First-principles data

* MnFe in P-3m1: DFT (r2SCAN) real dielectric function ε1(633 nm) -2.5, imaginary dielectric function ε2(633 nm) 22
* Sr2Mg3Ag in R-3m: DFT (r2SCAN) real dielectric function ε1(633 nm) -14, imaginary dielectric function ε2(633 nm) 7.2
* BaAu5 in R32: DFT (r2SCAN) real dielectric function ε1(633 nm) -7.5, imaginary dielectric function ε2(633 nm) 11
* Sc6Zn2CN in Fm-3m: DFT (r2SCAN) real dielectric function ε1(633 nm) 18, imaginary dielectric function ε2(633 nm) 16
* MgZnGa in Amm2: DFT (r2SCAN) real dielectric function ε1(633 nm) -11, imaginary dielectric function ε2(633 nm) 25
* SrPtAuIn in R3m: DFT (r2SCAN) real dielectric function ε1(633 nm) -7.9, imaginary dielectric function ε2(633 nm) 7.5
* Sc3Ni8Ge in R3m: DFT (r2SCAN) real dielectric function ε1(633 nm) -4.9, imaginary dielectric function ε2(633 nm) 23
* Nb8Ni2PdSb4 in I-42m: DFT (r2SCAN) real dielectric function ε1(633 nm) 4.1, imaginary dielectric function ε2(633 nm) 23
* Mg2ZnBi2 in Ibam: r2SCAN+rVV10 real dielectric function ε1(633 nm) 23, imaginary dielectric function ε2(633 nm) 23
* CaCuN in P4/mmm: DFT (r2SCAN) real dielectric function ε1(633 nm) 5.6, imaginary dielectric function ε2(633 nm) 4.8
* CaTa2Ru3 in P4/mmm: DFT (r2SCAN) real dielectric function ε1(633 nm) 11, imaginary dielectric function ε2(633 nm) 23
* Sr2MgPt3As4 in P-4m2: DFT (r2SCAN) real dielectric function ε1(633 nm) -1.7, imaginary dielectric function ε2(633 nm) 7.2
* PdAuGa2 in C2/m: DFT (r2SCAN) real dielectric function ε1(633 nm) -9.8, imaginary dielectric function ε2(633 nm) 10
* Fe2NbSn in Fm-3m: DFT (r2SCAN) real dielectric function ε1(633 nm) 3.7, imaginary dielectric function ε2(633 nm) 19
* Sc4Sn2CN in P-3m1: DFT (r2SCAN) real dielectric function ε1(633 nm) -1.4, imaginary dielectric function ε2(633 nm) 18
* LiY4ZnAl2 in R-3m: DFT (r2SCAN) real dielectric function ε1(633 nm) 2.9, imaginary dielectric function ε2(633 nm) 22
* Ru2MoAl in P4/mmm: DFT (r2SCAN) real dielectric function ε1(633 nm) 8.4, imaginary dielectric function ε2(633 nm) 30
* V6Mo5Ir in Immm: DFT (r2SCAN) real dielectric function ε1(633 nm) -2.7, imaginary dielectric function ε2(633 nm) 31
* V5GaC2 in Immm: DFT (r2SCAN) real dielectric function ε1(633 nm) 1.2, imaginary dielectric function ε2(633 nm) 24
* Nb11Ru in Immm: DFT (r2SCAN) real dielectric function ε1(633 nm) -5.1, imaginary dielectric function ε2(633 nm) 26
* Hf3NiZn2Al3 in P-62m: DFT (r2SCAN) real dielectric function ε1(633 nm) 3.8, imaginary dielectric function ε2(633 nm) 27
* MgZr3P4 in P2/c: DFT (r2SCAN) real dielectric function ε1(633 nm) 6.1, imaginary dielectric function ε2(633 nm) 12
* La3Ge3Cl2 in C2/m: r2SCAN+rVV10 real dielectric function ε1(633 nm) 10, imaginary dielectric function ε2(633 nm) 9.5
* EuCd2P2 in P-3m1: DFT (r2SCAN) real dielectric function ε1(633 nm) 13, imaginary dielectric function ε2(633 nm) 3.8
* MgCu2Zn4 in I4/mmm: DFT (r2SCAN) real dielectric function ε1(633 nm) -22, imaginary dielectric function ε2(633 nm) 21
* LaRuGe2Si in I4mm: DFT (r2SCAN) real dielectric function ε1(633 nm) -0.25, imaginary dielectric function ε2(633 nm) 26
* Y2NiAg3 in Pmm2: DFT (r2SCAN) real dielectric function ε1(633 nm) -8.7, imaginary dielectric function ε2(633 nm) 14
* RuIBr2 in Amm2: r2SCAN+rVV10 real dielectric function ε1(633 nm) 7.9, imaginary dielectric function ε2(633 nm) 4.8
* BiCu2Se3 in C2/m: r2SCAN+rVV10 real dielectric function ε1(633 nm) 14, imaginary dielectric function ε2(633 nm) 7.6
* Tb2AuAl6Si4 in R-3m: DFT (r2SCAN) real dielectric function ε1(633 nm) 7.0, imaginary dielectric function ε2(633 nm) 21
* Rb2AuCdO in P21/m: r2SCAN+rVV10 real dielectric function ε1(633 nm) 4.8, imaginary dielectric function ε2(633 nm) 1.6
* Zr2FeZn in P4/mmm: DFT (r2SCAN) real dielectric function ε1(633 nm) 5.0, imaginary dielectric function ε2(633 nm) 18